Computed values

Task: estimate the r2SCAN+rVV10 result for In<sub>4</sub>NaPbSb<sub>3</sub> [P-43m].
Answer: unit cell volume 299.0 Å³ and number of atoms in the cell 9

Task: estimate the DFT-PBEsol result for MgZn4O5 [R3m].
Answer: unit cell volume (hexagonal axes) 353.7 Å³ and number of atoms in the cell 30